Computed values

crystal  space group  functional  remark  result
Br4 Cl1 Cs1 Sr2  I4/mcm  r²SCAN+rVV10  -  unit cell volume (Z = 4) 1046 Å³
Al2 Sc3 Zn1  P4/mmm  PET-OMat-S (machine-learned potential)  -  unit cell volume 115.1 Å³; number of atoms in the cell 6
ZnFe2GeO6  R3  r²SCAN+U  -  unit cell volume (hexagonal axes, 30 atoms) 300.6 Å³
Al1 Co2 Mn1  Fm-3m  HSE06 hybrid DFT  doubtful  unit cell volume 215.0 Å³; number of atoms in the cell 16
Cs  Fm-3m  r2SCAN meta-GGA  -  unit cell volume 496.3 Å³; number of atoms in the cell 4
R-niobium pentoxide  -  PET-OMat-S (machine-learned potential)  -  unit cell volume (Z = 2) 205.7 Å³; volume per atom 14.69 Å³
Ho-211 (BaHo$_{2}$CuO$_{5}$)  -  BLYP  -  unit cell volume 519.8 Å³; number of formula units Z 4
O8 Sr3 Tc2  R-3m  r2SCAN meta-GGA  -  unit cell volume (hexagonal axes, Z = 3) 582.8 Å³
Au1 Cu8  I4/mmm  PET-OMAD-S (machine-learned potential)  -  unit cell volume (Z = 2) 215.9 Å³
Al4 As6 Ga1 In1  Cm  GAM  -  unit cell volume (24 atoms) 604.1 Å³; volume per atom 25.17 Å³
Bi1 Lu1 O6 Ra2  Fm-3m  r2SCAN meta-GGA  -  unit cell volume 639.7 Å³; number of formula units Z 4
Pb1 Pd2 Sc2  P4/mbm  HSE06 hybrid DFT  -  unit cell volume 195.2 Å³; number of atoms in the cell 10
Ga1 La1 Se2  Cmcm  r2SCAN meta-GGA  -  unit cell volume (16 atoms) 442.2 Å³
C1 Sc1 Y2 Zn1  P4/mmm  PET-MAD-S 1.6 (machine-learned potential)  -  unit cell volume 107.5 Å³; number of formula units Z 1
Cu1 In1 O4 Sc2  P-6m2  MACE-MPA-0 (machine-learned potential)  -  unit cell volume 110.6 Å³; number of atoms in the cell 8
full-Heusler TiRu$_{2}$Si  -  LAK  -  unit cell volume 218.2 Å³; number of atoms in the cell 16; volume per atom 13.64 Å³
Ag1 Br1 Cl3 Li3  I4mm  DFT (PBE)  -  unit cell volume (Z = 2) 327.0 Å³; volume per atom 20.44 Å³
Ba1 Ni2 O8 Sr5  C2  HSE06 hybrid DFT  -  unit cell volume 512.1 Å³; number of atoms in the cell 32
F3 Li2 Na1  I4/mmm  DFT (PBE)  -  unit cell volume 122.2 Å³; number of formula units Z 2
ZrSi  Fm-3m  DFT-LDA  -  unit cell volume (Z = 4) 149.1 Å³
Fe$_{2}$(SeO$_{3}$)$_{3}$ (ferric selenite)  P6$_{3}$/m  B3LYP  -  unit cell volume 432.0 Å³; number of atoms in the cell 28
Ni4BGe  P4/mmm  optB88-vdW  -  unit cell volume 69.64 Å³; number of formula units Z 1
TiW  Pm-3m  PW91  -  unit cell volume (Z = 1) 32.11 Å³
B1 In1 N8 Y6  C2/m  PET-MAD-S 1.6 (machine-learned potential)  -  unit cell volume (32 atoms) 486.0 Å³